Computed values

[vdW-DF-cx] rosiaite-type PbSb2O6: cell volume = 137.0 Å³, number of formula units Z = 1, volume per atom = 15.22 Å³
[MACE-MPA-0 (machine-learned potential)] Mg3CdO4 (P3m1): unit cell volume = 106.0 Å³, number of formula units Z = 1
[optB88-vdW] ZrSe2 (P-3m1): unit cell volume (Z = 1) = 78.03 Å³
[HSE06 hybrid DFT] Ga3Rh3WV2Ti3 (Imm2): volume of the unit cell = 349.2 Å³, number of formula units Z = 2, volume per atom = 14.55 Å³